Within r2SCAN+U, KSrCo2O4 in I-4 is found to have a net magnetisation per formula unit of 1.00 μ_B.

CoZn in P-6m2 was studied in PBEsol (remark: doubtful), where its net magnetic moment equals 1.24 μB/formula unit.

Within r2SCAN, CsCo4Te4 in C2/m, No. 12 is found to have a net moment per formula unit of 0.00 μB.

Y6Pd2Al in Immm, No. 71 was studied in PBE, where its magnetic moment equals 0.00 μB/formula unit.

Within PBEsol+SOC, Pd6CoAl2 in Fmmm, No. 69 (remark: not the ground state) is found to have a total magnetic moment of 2.19 μB per formula unit.

BaPbMnS3 in Cmcm, No. 63 was studied in r2SCAN+rVV10, where its total spin moment equals 0.00 μB/formula unit.

Within r2SCAN, Cd3OsO6 in Ia-3, No. 206 is found to have a total moment μ_tot of 2.0 μB per formula unit.

Mn3Al2B2 in Cmmm, No. 65 was studied in r2SCAN, where its total moment μ_tot equals 0.00 μB per formula unit.

SrNi2Pt3 in P6/mmm, No. 191 was studied in r2SCAN, where its total moment μ_tot equals 0.00 μB per formula unit.

Within r2SCAN, K6ZnGa4Ge17Si12 in F-43m, No. 216 is found to have a magnetic moment per formula unit of 0.00 μB.

chalcopyrite BeSnAs2 was studied in r2SCAN, where its total magnetic moment equals 0.00 μB per formula unit.

Co10Ni12AlC6 in Fm-3m, No. 225 was studied in PBE (remark: another spin order may be lower), where its magnetic moment equals 9.95 μB per formula unit.